Simulation summary

Task: estimate the r²SCAN result for C₁₇H₁₂F₃NO₂ in P-1.
Answer: r2SCAN gap without the coupling 3.17 eV

Q: What does r2SCAN+rVV10 give for AgInSiSe4 in I-4?
A: The volume is 25.4 Å³/atom.

Q: What does r2SCAN+rVV10 give for C₂H₃Cl₃ in P2₁/c?
A: The energy above hull is 145 meV/atom, the cohesive energy is 3.62 eV/atom and the density is 1.85 g/cm³.

Task: estimate the r²SCAN result for Ir1 La2 in R-3m.
Answer: formation energy -0.69 eV/atom

Task: estimate the r2SCAN + SOC result for Mn1 P2 Pd7 in I4/mmm.
Answer: magnetic anisotropy constant -0.16 MJ/m³, magnetic anisotropy energy -0.15 meV per magnetic atom and spin magnetisation 0.36 T

Q: What does r2SCAN+rVV10 give for P4/mmm TiAl(101) on Fddd RuGa2(010)?
A: The shortest distance across is 2.43 Å and the interface dipole is -0.429 eV.

Q: What does r2SCAN with HSE06 band edges give for substitutional N on the O site in monoclinic ZrO₂ in P2₁/c (site 4e at 0.05 0.76 0.02) (remark: further charges may be stable)?
A: The zero phonon line (electron capture at charge 0) is 3.75 eV, the relaxation energy (electron capture at charge 0) is 1.15 eV, the mean phonon energy (electron capture at charge 0) is 56 meV, the lower bound on the Huang Rhys factor (electron capture at charge 0) is 20.4 and the emission peak if radiative (electron capture at charge 0) is 2.60 eV.

Task: estimate the r²SCAN result for Rb2GeSi3O9 in P63/m.
Answer: highest mode slope 6.0 cm-1/GPa, highest mode Gruneisen parameter 0.47, least Gruneisen parameter of modes from 50 cm-1 -0.37 and bulk modulus 93 GPa

Q: What does r2SCAN+rVV10 give for In1 S2 Ta1 in P6₃/mmc?
A: The states at Fermi level with spin-orbit coupling is 0.37 per eV per atom.

Q: What does vdW-DF3-opt2 give for O1 Sc3 Sn1 in Pm-3m?
A: The lowest optical phonon at the zone centre (negative if imaginary) is 149.5 cm⁻¹.

Q: What does r²SCAN give for Hf2ZrFe3 in P4/mmm?
A: The net magnetic moment is 0.00 μB/atom.

Task: estimate the r2SCAN shifted to the HSE06 gap result for Ag3 As2 O8 Sc1 in C2/m.
Answer: onset of direct absorption at 1 per μm 3.60 eV, calculated onset above band gap 0.96 eV, onset of direct absorption at 10 per μm 4.68 eV, direct absorption at 589 nm 0.00 per μm and efficiency of an ideal solar cell 0.5 μm thick by direct absorption 1.7 %